Within r²SCAN, Li2CoSnS4 (Pc) (at 300 K) is found to have a phonon frequency below which 50% of the heat is carried for a grain size of 100 nm of 57 cm⁻¹ and a phonon frequency below which 90% of the heat is carried for a grain size of 100 nm of 124 cm⁻¹.
Within r2SCAN+U, SnMn3O8 (P6_3mc) (at 600 K) is found to have a phonon frequency below which 50% of the heat is carried for a grain size of 100 nm of 94 cm⁻¹ and a phonon frequency below which 90% of the heat is carried for a grain size of 100 nm of 274 cm⁻¹.
ZrOSe (P2_13) (at 600 K) was studied in r²SCAN, where its phonon frequency below which 50% of the heat is carried for a grain size of 100 nm equals 77 cm⁻¹ and its phonon frequency below which 90% of the heat is carried for a grain size of 100 nm equals 163 cm⁻¹.
4H-SnS2 (at 300 K) was studied in r2SCAN+rVV10, where its phonon frequency below which 50% of the heat is carried for a grain size of 100 nm equals 77 cm⁻¹ and its phonon frequency below which 90% of the heat is carried for a grain size of 100 nm equals 154 cm⁻¹.
AuAsO4 (C2/c) (at 300 K) was studied in r²SCAN, where its phonon frequency below which 50% of the heat is carried for a grain size of 100 nm equals 70 cm⁻¹ and its phonon frequency below which 90% of the heat is carried for a grain size of 100 nm equals 206 cm⁻¹.
IrCa3O6 (P2_1/c) (at 300 K) was studied in r²SCAN, where its phonon frequency below which 50% of the heat is carried for a grain size of 100 nm equals 71 cm⁻¹ and its phonon frequency below which 90% of the heat is carried for a grain size of 100 nm equals 232 cm⁻¹.
CrTaO4 (I41md) (at 600 K) was studied in r2SCAN+U, where its phonon frequency below which 50% of the heat is carried for a grain size of 100 nm equals 90 cm⁻¹ and its phonon frequency below which 90% of the heat is carried for a grain size of 100 nm equals 302 cm⁻¹.
Bi12SiO20 (I23) (at 300 K) was studied in r²SCAN, where its phonon frequency below which 50% of the heat is carried for a grain size of 100 nm equals 28 cm⁻¹ and its phonon frequency below which 90% of the heat is carried for a grain size of 100 nm equals 333 cm⁻¹.
Ga2TeSe2 (I4_1md) (at 300 K) was studied in r2SCAN+rVV10, where its phonon frequency below which 50% of the heat is carried for a grain size of 100 nm equals 38 cm⁻¹ and its phonon frequency below which 90% of the heat is carried for a grain size of 100 nm equals 133 cm⁻¹.
Within r²SCAN, hexagonal Al2BaO4 (P6_3) (at 300 K) is found to have a phonon frequency below which 50% of the heat is carried for a grain size of 100 nm of 237 cm⁻¹ and a phonon frequency below which 90% of the heat is carried for a grain size of 100 nm of 551 cm⁻¹.
In3GeO6 (Cmc2_1) (at 300 K) was studied in r²SCAN, where its phonon frequency below which 50% of the heat is carried for a grain size of 100 nm equals 61 cm⁻¹ and its phonon frequency below which 90% of the heat is carried for a grain size of 100 nm equals 178 cm⁻¹.
SnN2 (Pa-3) (at 600 K) was studied in r²SCAN, where its phonon frequency below which 50% of the heat is carried for a grain size of 100 nm equals 134 cm⁻¹ and its phonon frequency below which 90% of the heat is carried for a grain size of 100 nm equals 237 cm⁻¹.
Within r²SCAN, ThAg2P2 (P-3m1) (at 600 K) is found to have a phonon frequency below which 50% of the heat is carried for a grain size of 100 nm of 49 cm⁻¹ and a phonon frequency below which 90% of the heat is carried for a grain size of 100 nm of 116 cm⁻¹.
CrFeMgO4 (P4_122) (at 300 K) was studied in r2SCAN+U, where its phonon frequency below which 50% of the heat is carried for a grain size of 100 nm equals 125 cm⁻¹ and its phonon frequency below which 90% of the heat is carried for a grain size of 100 nm equals 267 cm⁻¹.
alpha-V2Mg2O7 (at 300 K) was studied in r²SCAN, where its phonon frequency below which 50% of the heat is carried for a grain size of 100 nm equals 87 cm⁻¹ and its phonon frequency below which 90% of the heat is carried for a grain size of 100 nm equals 203 cm⁻¹.